First-principles data

- rhombohedral Hf2ZrN2 (space group R3m), point defect C_N (next to 3 Hf and 3 Zr), substitution level 1/14: rev-vdW-DF2 (remark: doubtful: it includes the strain energy of another functional's geometry) ΔE_sub 1.87 eV
- trigonal Pt2Si (space group P31m), point defect Pb_Si (site 1 of 2), substitution level 1/9: optB88-vdW (remark: doubtful: it includes the strain energy of another functional's geometry) ΔE_sub 2.68 eV
- monoclinic HfW3Mo4N8 (space group Pm), point defect C_N (site 2 of 8), substitution level 1/16: GGA-PBEsol ΔE_sub 1.34 eV
- cubic Ti6Pt7Al16 (space group Fm-3m), point defect Ga_Al (13-fold site), substitution level 1/16: r2SCAN meta-GGA ΔE_sub 0.63 eV
- monoclinic Ba2BiSbO6 (space group C2/m), point defect Ge_Bi, substitution level 1/4: HSE06 hybrid DFT ΔE_sub 0.63 eV
- monoclinic Ta4MoSSe9 (space group Cm), point defect Sb_Se (site 9 of 9), substitution level 1/27: r2SCAN meta-GGA (remark: doubtful: it includes the strain energy of another functional's geometry) ΔE_sub 2.03 eV
- monoclinic H2FePO5 (space group C2/c), point defect Mn_Fe, substitution level 1/4: optPBE-vdW (remark: not the ground state) ΔE_sub -1.47 eV
- orthorhombic Ba2Au4ZnGa3 (space group C222), point defect Pb_Ga (4-fold site), substitution level 1/9: optPBE-vdW (remark: doubtful: it includes the strain energy of another functional's geometry) ΔE_sub 0.32 eV
- tetragonal SrCaNb2O6 (space group I-42m), point defect Mg_Ca, substitution level 1/4: HSE06 hybrid DFT ΔE_sub 2.39 eV
- rhombohedral ordered Hg0.25Zn0.75Te (space group R3m), point defect Bi_Te (site 4 of 4), substitution level 1/16: GGA-PBEsol ΔE_sub 1.67 eV
- A15 Ta3Sn, point defect Lu_Sn, substitution level 1/8: r2SCAN meta-GGA ΔE_sub 1.59 eV
- eulytine (Bi4Si3O12), point defect Se_Si, substitution level 1/6: revTPSS (remark: doubtful: it includes the strain energy of another functional's geometry) ΔE_sub 7.69 eV
- monoclinic MgCuMn3O8 (space group C2/m), vanadium at the Mn position (site 1 of 2), substitution level 1/6: r2SCAN meta-GGA (remark: doubtful: it includes the strain energy of another functional's geometry) ΔE_sub -1.65 eV
- RhSn (space group P-3m1), Co substituting for Rh, 1 in 18: GGA-PBEsol ΔE_sub 0.87 eV
- rocksalt GaTe, point defect Bi_Ga, substitution level 1/27: r2SCAN meta-GGA (remark: doubtful) ΔE_sub 0.53 eV
- monoclinic InAl2N2P (space group Cm), point defect O_N (site 3 of 4), substitution level 1/12: DFT-LDA (remark: doubtful: it includes the strain energy of another functional's geometry) ΔE_sub -1.28 eV
- BaAu2Ga2 (space group I4/mmm), Pd substituting for Au, 1 in 10: GGA-PBEsol ΔE_sub -0.10 eV
- D022 NbPd3 (space group I4/mmm), point defect Ru_Pd (site 2 of 2), substitution level 1/27: HSE06 hybrid DFT ΔE_sub 0.74 eV
- Ti2AlC (space group R3m), Zr substituting for Ti (site 1 of 2), 1 in 14: r²SCAN+D3(BJ)-ATM ΔE_sub 0.45 eV
- orthorhombic ZnCrAlS4 (space group Imma), point defect Si_Al, substitution level 1/4: GGA-PBEsol ΔE_sub 1.66 eV
- monoclinic Ca3HfZr2N6 (space group C2/m), point defect S_N (next to 3 Ca, 2 Hf and 1 Zr), substitution level 1/18: GGA-PBEsol ΔE_sub 0.23 eV
- Co3B2O6 kotoite, point defect Cu_Co (site 1 of 2), substitution level 1/12: SOGGA11 (remark: not the ground state; doubtful: it includes the strain energy of another functional's geometry) ΔE_sub 0.58 eV
- Cu3Au-type NbIr3, point defect Sn_Ir, substitution level 1/24: GGA-PBEsol ΔE_sub 1.40 eV
- YI3, point defect La_Y in a sheet, substitution level 1/8: vdW-DF-cx (remark: doubtful: it includes the strain energy of another functional's geometry) ΔE_sub 0.07 eV